First-principles data

When monoclinic BiPd5 (No. 12) is calculated with r2SCAN, the stiffness coefficient c11 is 215 GPa, the stiffness coefficient c12 is 134 GPa, the stiffness coefficient c13 is 118 GPa, the stiffness coefficient c22 is 196 GPa, the stiffness coefficient c23 is 124 GPa and the stiffness coefficient c33 is 237 GPa.
We ran r2SCAN on monoclinic Ca4SiN4 (No. 14) and found that its magnetic moment per atom is 0.0 μB per atom.
We ran MACE-MPA-0 (machine-learned potential) on CuPtAl12 (R-3) and found that its lowest optical-branch frequency at the BZ center (negative for an imaginary mode) is 37.68 cm-1.
When the La vacancy in hexagonal CuLa3GeSe7 (No. 173) (Δμ at the growth limit of lowest defect ΔH_f) is calculated with r2SCAN+rVV10 with HSE06 band edges (remark: further charges may be stable), the formation energy E_f of the defect with charge +3 for a Fermi level at the top of the valence band is 2.48 eV, the formation energy E_f of the defect with charge +1 for a Fermi level at the top of the valence band is 2.26 eV, the formation energy E_f of the defect with charge 0 for a Fermi level at the top of the valence band is 3.32 eV, the formation energy E_f of the defect with charge -1 for a Fermi level at the top of the valence band is 3.39 eV, the formation energy E_f of the defect with charge -2 for a Fermi level at the top of the valence band is 3.51 eV and the formation energy E_f of the defect with charge -3 for a Fermi level at the top of the valence band is 4.57 eV.
When tetragonal AuCuMg8O10 (No. 83) is calculated with PBEsol (remark: doubtful: the cell and its end members may not have kept one structure), the formation energy referenced to the I4/m phases of Mg4CuO5 and Mg4AuO5 is 8.775 meV/atom.
When RbNbO3 (P4mm) is calculated with r2SCAN, the optical permittivity ε_opt is 3.89, the frequency of the softest optical mode at the Brillouin-zone center is 114 cm-1 and the ω_max(Γ) with LO–TO splitting is 914 cm-1.
When 3R-Ta2CS2 is calculated with r2SCAN+rVV10, the E_form is -1.1 eV/atom.
We ran r2SCAN + spin-orbit coupling on holes in Sc4O4Se3 (Amm2) (remark: The undoped crystal's own electrons and holes change the coefficient by 10 μV/K or more up to 10¹⁸ per cm³ at 900 K, and the second set's often at heavier doping and lower temperature too. Those values hang on the gap, and on giving electrons and holes the same relaxation time. r2SCAN usually makes a gap too narrow. HSE06 gives these bands a gap of 1.39 eV) and found that its maximum power factor divided by relaxation time at 300 K is 32 ×10¹⁰ W/(m K² s), its maximum power factor divided by relaxation time at 600 K is 73 ×10¹⁰ W/(m K² s) and its maximum power factor divided by relaxation time at 900 K is 120 ×10¹⁰ W/(m K² s).
We ran r2SCAN on LiTlCaO3 (P21/m) and found that its valence-band separation E_v1 − E_v2 is 0.11 eV.
We ran r2SCAN on cubic GaMn2S4 (No. 227) and found that its manganese 3d occupation number per atom is 5.2, its band center ε_3d − E_F of occupied Mn states is -3.38 eV, its gallium 4s occupation number per atom is 1.0, its band center ε_4s − E_F of occupied Ga states is -8.76 eV, its gallium 4p occupation number per atom is 1.6 and its sulfur 3p occupation number per atom is 4.8.
When interstitial Sr in triclinic SrZrP2O8 (No. 2) is calculated with r2SCAN with HSE06 band edges (remark: further charges may be stable), the number of unpaired electrons in the +2 charge state is 0.00 and the number of unpaired electrons in the +1 charge state is 1.
When rhombohedral NbCoO3 (No. 148) is calculated with rMS-RPBEl (remark: not the ground state), the magnetic moment per atom is 0.4 μB per atom.
When KCrS2 (R-3m) (at 600 K) is calculated with r2SCAN, the intragranular κ_lat along the a axis (grain size 100 nm) is 4.7 W/(m K), the grain-interior phonon thermal conductivity parallel to b at 100 nm grain size is 4.7 W/(m K) and the lattice thermal conductivity κ_L of an individual 100 nm crystallite along the c axis is 2.0 W/(m K).
We ran r2SCAN on tetragonal Sn3Pd12Te (No. 123) and found that its Im ε_inter at ħω = 3 eV is 11 and its Im ε_inter at ħω = 5 eV is 6.0.
We ran r2SCAN+rVV10 on monoclinic NpInBa2S6 (No. 14) and found that its V/N is 26 Å³ per atom.
When a dilute Sb solute in B20 FeGe (P213) is calculated with r2SCAN (remark: it replaces Ge), the solution energy E_sol at solute saturation is 0.99 eV and the volume change of the host lattice is 9.0 Å³ per solute atom.